r2SCAN + SOC gives hole-type charge carriers in Nb$_2$SbO$_7$F (Cmmm) a thermopower S with 1e+18 carriers/cm³ at 900 K of 798 uV/K, a thermopower S with 1e+19 carriers/cm³ at 900 K of 600 uV/K, a thermopower S with 1e+20 carriers/cm³ at 900 K of 402 uV/K and a thermopower S with 1e+21 carriers/cm³ at 900 K of 207 uV/K.
HSE06 + SOC gives hole-type charge carriers in CaIn$_2$As$_2$ (R$\bar{3}$m) a thermopower S with 1e+18 carriers/cm³ at 900 K of 196 uV/K, a thermopower S with 1e+19 carriers/cm³ at 900 K of 267 uV/K and a thermopower S with 1e+20 carriers/cm³ at 900 K of 111 uV/K.
HSE06 + SOC predicts that holes in AgIn(SO4)2 (C2/m) (remark: The holes are so heavy that they may hop rather than move in bands, which the calculation assumes) has a thermopower S with 1e+18 carriers/cm³ at 900 K of 822 uV/K, a thermopower S with 1e+19 carriers/cm³ at 900 K of 624 uV/K, a thermopower S with 1e+20 carriers/cm³ at 900 K of 425 uV/K and a thermopower S with 1e+21 carriers/cm³ at 900 K of 223 uV/K.
r2SCAN + SOC predicts that mobile electrons in BaAu$_2$SiSe$_3$S (P1) has a thermopower S with 1e+18 carriers/cm³ at 900 K of -492 uV/K, a thermopower S with 1e+19 carriers/cm³ at 900 K of -303 uV/K and a thermopower S with 1e+20 carriers/cm³ at 900 K of -145 uV/K.
HSE06 + SOC predicts that hole-type charge carriers in Ga$_2$Se$_5$ (C2/m) has a thermopower S with 1e+18 carriers/cm³ at 900 K of 701 uV/K, a thermopower S with 1e+19 carriers/cm³ at 900 K of 503 uV/K, a thermopower S with 1e+20 carriers/cm³ at 900 K of 308 uV/K and a thermopower S with 1e+21 carriers/cm³ at 900 K of 132 uV/K.
r2SCAN + SOC predicts that mobile electrons in zinc hydrogen sulfate (Zn(HSO$_4$)$_2$) (P2$_1$/c) has a thermopower S with 1e+18 carriers/cm³ at 900 K of -561 uV/K, a thermopower S with 1e+19 carriers/cm³ at 900 K of -364 uV/K and a thermopower S with 1e+20 carriers/cm³ at 900 K of -178 uV/K.
HSE06 + SOC predicts that mobile electrons in ordered In$_{0.875}$Ga$_{0.125}$P (F$\bar{4}$3m) has a thermopower S with 1e+18 carriers/cm³ at 900 K of -356 uV/K, a thermopower S with 1e+19 carriers/cm³ at 900 K of -176 uV/K and a thermopower S with 1e+20 carriers/cm³ at 900 K of -75 uV/K.
r2SCAN + SOC predicts that holes in In2Te2S (Imm2) has a thermopower S with 1e+18 carriers/cm³ at 900 K of 687 uV/K, a thermopower S with 1e+19 carriers/cm³ at 900 K of 491 uV/K, a thermopower S with 1e+20 carriers/cm³ at 900 K of 305 uV/K and a thermopower S with 1e+21 carriers/cm³ at 900 K of 154 uV/K.
HSE06 + SOC gives mobile electrons in Ba$_2$SnTe$_3$ (C2/c) a thermopower S with 1e+18 carriers/cm³ at 900 K of -677 uV/K, a thermopower S with 1e+19 carriers/cm³ at 900 K of -479 uV/K, a thermopower S with 1e+20 carriers/cm³ at 900 K of -284 uV/K and a thermopower S with 1e+21 carriers/cm³ at 900 K of -114 uV/K.
HSE06 + SOC predicts that hole-type charge carriers in Ta$_2$NbO$_7$F (Cmmm) has a thermopower S with 1e+18 carriers/cm³ at 900 K of 795 uV/K, a thermopower S with 1e+19 carriers/cm³ at 900 K of 597 uV/K, a thermopower S with 1e+20 carriers/cm³ at 900 K of 399 uV/K and a thermopower S with 1e+21 carriers/cm³ at 900 K of 206 uV/K.
HSE06 + SOC predicts that mobile electrons in diindium pentatelluride (In$_2$Te$_5$) (I4/m) has a thermopower S with 1e+18 carriers/cm³ at 900 K of -675 uV/K, a thermopower S with 1e+19 carriers/cm³ at 900 K of -478 uV/K, a thermopower S with 1e+20 carriers/cm³ at 900 K of -286 uV/K and a thermopower S with 1e+21 carriers/cm³ at 900 K of -117 uV/K.
HSE06 + SOC predicts that hole-type charge carriers in NaCu$_2$NbS$_4$ (Ama2) has a thermopower S with 1e+18 carriers/cm³ at 900 K of 784 uV/K, a thermopower S with 1e+19 carriers/cm³ at 900 K of 585 uV/K, a thermopower S with 1e+20 carriers/cm³ at 900 K of 387 uV/K and a thermopower S with 1e+21 carriers/cm³ at 900 K of 189 uV/K.
HSE06 + SOC predicts that hole-type charge carriers in ZnSnAsP (R3m) has a thermopower S with 1e+18 carriers/cm³ at 900 K of 128 uV/K, a thermopower S with 1e+19 carriers/cm³ at 900 K of 413 uV/K, a thermopower S with 1e+20 carriers/cm³ at 900 K of 237 uV/K and a thermopower S with 1e+21 carriers/cm³ at 900 K of 87 uV/K.
r2SCAN + SOC predicts that mobile electrons in Al(OH)$_2$Cl·2H$_2$O (C2/c) has a thermopower S with 1e+18 carriers/cm³ at 900 K of -545 uV/K, a thermopower S with 1e+19 carriers/cm³ at 900 K of -348 uV/K and a thermopower S with 1e+20 carriers/cm³ at 900 K of -164 uV/K.
r2SCAN + SOC predicts that mobile electrons in HfTi$_2$Pd$_4$Sb$_4$ (I$\bar{4}$2m) (remark: The undoped crystal's own electrons and holes change the coefficient by 10 μV/K or more up to 10¹⁸ per cm³ at 600 K and up to 10¹⁹ at 900 K, and the second set's often at heavier doping and lower temperature too. Those values, of which some even have their sign reversed, hang on the gap, and on giving electrons and holes the same relaxation time) has a thermopower S with 1e+18 carriers/cm³ at 900 K of 26 uV/K, a thermopower S with 1e+19 carriers/cm³ at 900 K of -282 uV/K, a thermopower S with 1e+20 carriers/cm³ at 900 K of -377 uV/K and a thermopower S with 1e+21 carriers/cm³ at 900 K of -192 uV/K.
HSE06 + SOC predicts that hole-type charge carriers in Ag$_3$MoO$_3$F$_3$ (R3) has a thermopower S with 1e+18 carriers/cm³ at 900 K of 806 uV/K, a thermopower S with 1e+19 carriers/cm³ at 900 K of 607 uV/K, a thermopower S with 1e+20 carriers/cm³ at 900 K of 409 uV/K and a thermopower S with 1e+21 carriers/cm³ at 900 K of 211 uV/K.
r2SCAN + SOC predicts that hole-type charge carriers in Ba$_3$ZrTi$_2$O$_9$ (P$\bar{3}$m1) has a thermopower S with 1e+18 carriers/cm³ at 900 K of 850 uV/K, a thermopower S with 1e+19 carriers/cm³ at 900 K of 652 uV/K, a thermopower S with 1e+20 carriers/cm³ at 900 K of 454 uV/K and a thermopower S with 1e+21 carriers/cm³ at 900 K of 256 uV/K.
HSE06 + SOC predicts that hole-type charge carriers in hexagonal GST124 has a thermopower S with 1e+18 carriers/cm³ at 900 K of 69 uV/K, a thermopower S with 1e+19 carriers/cm³ at 900 K of 213 uV/K, a thermopower S with 1e+20 carriers/cm³ at 900 K of 223 uV/K and a thermopower S with 1e+21 carriers/cm³ at 900 K of 88 uV/K.
r2SCAN + SOC gives hole-type charge carriers in zinc hexafluoroarsenate (Zn(AsF$_6$)$_2$) (P$\bar{1}$) (remark: The holes are so heavy that they may hop rather than move in bands, which the calculation assumes) a thermopower S with 1e+18 carriers/cm³ at 900 K of 894 uV/K, a thermopower S with 1e+19 carriers/cm³ at 900 K of 696 uV/K, a thermopower S with 1e+20 carriers/cm³ at 900 K of 497 uV/K and a thermopower S with 1e+21 carriers/cm³ at 900 K of 299 uV/K.
HSE06 + SOC predicts that electrons in TiP2S6 (Fdd2) has a thermopower S with 1e+18 carriers/cm³ at 900 K of -782 uV/K, a thermopower S with 1e+19 carriers/cm³ at 900 K of -584 uV/K, a thermopower S with 1e+20 carriers/cm³ at 900 K of -385 uV/K and a thermopower S with 1e+21 carriers/cm³ at 900 K of -185 uV/K.
HSE06 + SOC predicts that hole-type charge carriers in ZrTi$_2$O$_6$ (Cm) has a thermopower S with 1e+18 carriers/cm³ at 900 K of 873 uV/K, a thermopower S with 1e+19 carriers/cm³ at 900 K of 675 uV/K, a thermopower S with 1e+20 carriers/cm³ at 900 K of 476 uV/K and a thermopower S with 1e+21 carriers/cm³ at 900 K of 279 uV/K.
r2SCAN + SOC gives holes in Sn(SCN)F (Pnma) a thermopower S with 1e+18 carriers/cm³ at 900 K of 743 uV/K, a thermopower S with 1e+19 carriers/cm³ at 900 K of 545 uV/K, a thermopower S with 1e+20 carriers/cm³ at 900 K of 348 uV/K and a thermopower S with 1e+21 carriers/cm³ at 900 K of 158 uV/K.
HSE06 + SOC gives hole-type charge carriers in 4M-yttrium fluoroselenide a thermopower S with 1e+18 carriers/cm³ at 900 K of 605 uV/K, a thermopower S with 1e+19 carriers/cm³ at 900 K of 408 uV/K, a thermopower S with 1e+20 carriers/cm³ at 900 K of 218 uV/K and a thermopower S with 1e+21 carriers/cm³ at 900 K of 79 uV/K.
r2SCAN + SOC gives mobile electrons in ErPdP (Pnma) (remark: The undoped crystal's own electrons and holes change the coefficient by 10 μV/K or more up to 10²⁰ per cm³ at 300 K, up to 10²⁰ at 600 K and up to 10²⁰ at 900 K, and the second set's often at heavier doping and lower temperature too. Those values hang on the overlap, and on giving electrons and holes the same relaxation time. r2SCAN can close a real gap. In the DFT code and without spin-orbit coupling, HSE06 gives these bands no gap) a thermopower S with 1e+18 carriers/cm³ at 900 K of -35 uV/K, a thermopower S with 1e+19 carriers/cm³ at 900 K of -40 uV/K, a thermopower S with 1e+20 carriers/cm³ at 900 K of -88 uV/K and a thermopower S with 1e+21 carriers/cm³ at 900 K of -107 uV/K.
HSE06 + SOC predicts that mobile electrons in Ca$_3$SbAs (Pmmn) has a thermopower S with 1e+18 carriers/cm³ at 900 K of -668 uV/K, a thermopower S with 1e+19 carriers/cm³ at 900 K of -474 uV/K, a thermopower S with 1e+20 carriers/cm³ at 900 K of -287 uV/K and a thermopower S with 1e+21 carriers/cm³ at 900 K of -124 uV/K.
HSE06 + SOC gives electrons in Cu2Ga2Se3S (C2) a thermopower S with 1e+18 carriers/cm³ at 900 K of -389 uV/K, a thermopower S with 1e+19 carriers/cm³ at 900 K of -202 uV/K and a thermopower S with 1e+20 carriers/cm³ at 900 K of -74 uV/K.
HSE06 + SOC predicts that hole-type charge carriers in ordered SrSe$_{0.5}$S$_{0.5}$ (P4/mmm) has a thermopower S with 1e+18 carriers/cm³ at 900 K of 672 uV/K, a thermopower S with 1e+19 carriers/cm³ at 900 K of 475 uV/K, a thermopower S with 1e+20 carriers/cm³ at 900 K of 283 uV/K and a thermopower S with 1e+21 carriers/cm³ at 900 K of 134 uV/K.
HSE06 + SOC predicts that holes in Y2(CN2)3 (C2/m) has a thermopower S with 1e+18 carriers/cm³ at 900 K of 754 uV/K, a thermopower S with 1e+19 carriers/cm³ at 900 K of 556 uV/K, a thermopower S with 1e+20 carriers/cm³ at 900 K of 359 uV/K and a thermopower S with 1e+21 carriers/cm³ at 900 K of 171 uV/K.
r2SCAN + SOC predicts that hole-type charge carriers in Sr$_2$LaNbO$_6$ (P2$_1$/c) (remark: The holes are so heavy that they may hop rather than move in bands, which the calculation assumes) has a thermopower S with 1e+18 carriers/cm³ at 900 K of 855 uV/K, a thermopower S with 1e+19 carriers/cm³ at 900 K of 657 uV/K, a thermopower S with 1e+20 carriers/cm³ at 900 K of 458 uV/K and a thermopower S with 1e+21 carriers/cm³ at 900 K of 260 uV/K.
r2SCAN + SOC gives mobile electrons in CaMg$_3$O$_4$ (Pmmm) a thermopower S with 1e+18 carriers/cm³ at 900 K of -507 uV/K, a thermopower S with 1e+19 carriers/cm³ at 900 K of -311 uV/K and a thermopower S with 1e+20 carriers/cm³ at 900 K of -135 uV/K.
HSE06 + SOC gives hole-type charge carriers in Ba$_2$ZnAsN (P2$_1$/m) a thermopower S with 1e+18 carriers/cm³ at 900 K of 602 uV/K, a thermopower S with 1e+19 carriers/cm³ at 900 K of 406 uV/K, a thermopower S with 1e+20 carriers/cm³ at 900 K of 209 uV/K and a thermopower S with 1e+21 carriers/cm³ at 900 K of 44 uV/K.
HSE06 + SOC gives mobile electrons in orthorhombic perovskite barium zirconium sulfide a thermopower S with 1e+18 carriers/cm³ at 900 K of -680 uV/K, a thermopower S with 1e+19 carriers/cm³ at 900 K of -482 uV/K, a thermopower S with 1e+20 carriers/cm³ at 900 K of -287 uV/K and a thermopower S with 1e+21 carriers/cm³ at 900 K of -108 uV/K.